First-principles data

r2SCAN gives TmTe (P-6m2) a calculated density of 8.75 g/cm^3, an E_compound − E_competing phases of 2 meV atom⁻¹ and a total DOS at the Fermi energy of 0.29 per eV per atom.

r2SCAN+rVV10 predicts that CdSnSb2 (Pmma, orthorhombic) has a calculated density of 5.70 g/cm^3, an E_compound − E_competing phases of 50 meV atom⁻¹, an E_coh of 2.60 eV per atom and a total DOS at the Fermi energy of 0.16 per eV per atom.

r2SCAN predicts that HfV2Ga4 (I4/mmm, tetragonal) has a calculated density of 8.65 g/cm^3, an E_compound − E_competing phases of -51 meV atom⁻¹, an E_coh of 4.31 eV per atom and a total DOS at the Fermi energy of 0.17 per eV per atom.

r2SCAN+rVV10 gives CsTl2NbS4 (I-42m, tetragonal) a calculated density of 5.19 g/cm^3, an E_compound − E_competing phases of 19 meV atom⁻¹ and an E_coh of 4.07 eV per atom.

PBEsol predicts that La2ZrO5 (Pnma, orthorhombic) has a calculated density of 6.09 g/cm^3 and an E_compound − E_competing phases of 17 meV atom⁻¹.

r2SCAN+rVV10 predicts that Ir2IBr5 (P1) has a calculated density of 6.886 g/cm^3, an average nearest-neighbour interatomic distance of 2.510 Å, an a of 6.385 Å, a b of 6.456 Å, a c-axis length of 6.458 Å and an average bond length from I to its 2 closest atoms of 2.619 Å.

r2SCAN gives Ca2Ni6CuAg3 (Imm2, orthorhombic) a calculated density of 7.332 g/cm^3, an average nearest-neighbour interatomic distance of 2.560 Å, an a of 5.041 Å, a b of 8.426 Å, a c-axis length of 8.738 Å and an average bond length from Cu to its 6 closest atoms of 2.494 Å.

r2SCAN predicts that lithium diselenide (Li2Se2) (P63/mmc, hexagonal) has a calculated density of 3.65 g/cm^3, an E_compound − E_competing phases of 60 meV atom⁻¹ and an E_coh of 3.07 eV per atom.

r2SCAN gives Sc2Mn3Ge (Ama2) a calculated density of 5.40 g/cm^3, an E_compound − E_competing phases of 66 meV atom⁻¹, an E_coh of 3.97 eV per atom and a total DOS at the Fermi energy of 0.64 per eV per atom.

r2SCAN+rVV10 predicts that amorphous Ge31Se52Te17 (remark: a learned potential made the glass) has a mass density (ρ) of 4.461 g/cm^3, an elastic modulus (E) of 16.344 GPa, a mean coordination number ⟨r⟩ of 2.633, a bond length (mean) of 2.443 Å and a formation energy per atom of -0.140 eV per atom.

r2SCAN+rVV10 gives InAlTeO6 (P321, trigonal) a calculated density of 6.20 g/cm^3, an E_compound − E_competing phases of 19 meV atom⁻¹ and an E_coh of 4.92 eV per atom.

r2SCAN gives Hf2AlB6 (P6/mmm, hexagonal) a calculated density of 8.77 g/cm^3, an E_compound − E_competing phases of 62 meV atom⁻¹, an E_coh of 6.61 eV per atom and a total DOS at the Fermi energy of 0.13 per eV per atom.

r2SCAN gives RuPd3Si2Ge2 (Pm, monoclinic) a calculated density of 8.579 g/cm^3, an average nearest-neighbour interatomic distance of 2.437 Å, an a of 5.729 Å, a b of 3.286 Å, a c-axis length of 6.394 Å and a lattice parameter β (conventional cell) of 90.06 degrees.

r2SCAN+rVV10 gives amorphous Ge14Se13Te73 (remark: a learned potential made the glass) a mass density (ρ) of 5.402 g/cm^3, an elastic modulus (E) of 19.528 GPa, a mean coordination number ⟨r⟩ of 2.420, a bond length (mean) of 2.692 Å and a formation energy per atom of 0.049 eV per atom.

r2SCAN predicts that YFe4B (P6/mmm, hexagonal) has a calculated density of 6.81 g/cm^3, an E_compound − E_competing phases of 22 meV atom⁻¹, an E_coh of 4.99 eV per atom and a total DOS at the Fermi energy of 0.39 per eV per atom.

r2SCAN predicts that KSr2Ir6Si6 (Fmmm, orthorhombic) has a calculated density of 9.43 g/cm^3, an E_compound − E_competing phases of 15 meV atom⁻¹, an E_coh of 5.84 eV per atom and a total DOS at the Fermi energy of 0.23 per eV per atom.

r2SCAN gives In2Zr6C3S6 (R-3) a calculated density of 4.87 g/cm^3, an E_coh of 5.97 eV per atom and a total DOS at the Fermi energy of 0.171 per eV per atom.

r2SCAN gives Ti6PdPb (Pm-3, cubic) a calculated density of 7.264 g/cm^3, an average nearest-neighbour interatomic distance of 2.577 Å, an a of 5.159 Å and an average Pb-site bond length (12 nearest neighbors) of 2.908 Å.

r2SCAN+U gives Ge3MoO6 (P312, trigonal) a calculated density of 4.95 g/cm^3 and an E_compound − E_competing phases of 172 meV atom⁻¹.

r2SCAN+rVV10 predicts that amorphous Ge5Sb32Se63 (remark: a learned potential made the glass) has a mass density (ρ) of 5.070 g/cm^3, an elastic modulus (E) of 19.870 GPa, a bond length (mean) of 2.595 Å and a formation energy per atom of -0.180 eV per atom.

HSE06 gives Rh2As2SeS (P21, monoclinic) a calculated density of 7.723 g/cm^3, an average nearest-neighbour interatomic distance of 2.374 Å, an a of 5.854 Å, a b of 5.855 Å, a c-axis length of 5.856 Å and a lattice parameter β (conventional cell) of 90.64 degrees.

r2SCAN gives Th2Pt3Al5 (Cmc21) a calculated density of 10.29 g/cm^3, an E_compound − E_competing phases of 50 meV atom⁻¹, an E_coh of 5.72 eV per atom and a total DOS at the Fermi energy of 0.35 per eV per atom.

r2SCAN predicts that Sr2Au3In4Ga (P-4m2) has a calculated density of 8.64 g/cm^3.

r2SCAN predicts that AlSc3O6 (R3) has a calculated density of 3.969 g/cm^3, an average nearest-neighbour interatomic distance of 1.973 Å, an a of 5.197 Å, a c-axis length of 13.84 Å and an average Al-site bond length (3 nearest neighbors) of 1.903 Å.

r2SCAN+rVV10 predicts that vanadium pentoxide (V2O5) (C2/m, monoclinic) has a calculated density of 3.46 g/cm^3 and an E_coh of 5.90 eV per atom. When V2O5 (Pmmn) is measured, the density is 3.36 g/cm³ (293 K) and the cohesive energy is 5.68 eV per atom (atomization enthalpy at 298 K, from measured heats, thermochemical cycle).

r2SCAN predicts that TiTaN (P21/m) has a calculated density of 10.49 g/cm^3, an E_compound − E_competing phases of 47 meV atom⁻¹, an E_coh of 7.07 eV per atom and a total DOS at the Fermi energy of 0.25 per eV per atom.

r2SCAN+rVV10 predicts that HgBe3F6 (Cm) has a calculated density of 3.79 g/cm^3 and an E_coh of 4.87 eV per atom.

r2SCAN+rVV10 gives Y2ZnNiSe5 (Cm) a calculated density of 5.12 g/cm^3, an E_compound − E_competing phases of 65 meV atom⁻¹, an E_coh of 4.62 eV per atom and a total DOS at the Fermi energy of 0.06 per eV per atom.

r2SCAN predicts that LiSnTe2 (C2/c) has a calculated density of 5.66 g/cm^3, an E_compound − E_competing phases of 25 meV atom⁻¹, an E_coh of 2.89 eV per atom and a total DOS at the Fermi energy of 0.37 per eV per atom.

r2SCAN gives ZrTi3In2N2 (P3m1, trigonal) a calculated density of 6.76 g/cm^3, an E_compound − E_competing phases of 20 meV atom⁻¹, an E_coh of 5.46 eV per atom and a total DOS at the Fermi energy of 0.45 per eV per atom.

HSE06+D3 gives C6H4F4Br2As2 (P-1) a calculated density of 2.522 g/cm^3, an average nearest-neighbour interatomic distance of 1.350 Å, an a of 6.095 Å, a b of 6.664 Å, a c-axis length of 8.821 Å and an average As-site bond length (2 nearest neighbors) of 1.849 Å.

r2SCAN predicts that Ta2Nb2C3 (R-3m, rhombohedral) has a calculated density of 11.20 g/cm^3, an E_compound − E_competing phases of 19 meV atom⁻¹, an E_coh of 8.06 eV per atom and a total DOS at the Fermi energy of 0.22 per eV per atom.